Computed values

compound	space group	method	result
Zr2NbC3	P-3m1	r²SCAN	volume of the conventional unit cell (6 atoms) 74.40 Å³
Nb2Mo2CAs3	P3m1	vdW-DF	volume of the conventional unit cell (8 atoms) 128.6 Å³
CdAs2	I4122	DFT-LDA	cell volume 288.8 Å³; number of formula units Z 4
C6H7N3OS	P21/c	PET-OMAD-S+D3(BJ) (machine-learned potential)	cell volume 726.1 Å³; number of formula units Z 4; volume per atom 10.09 Å³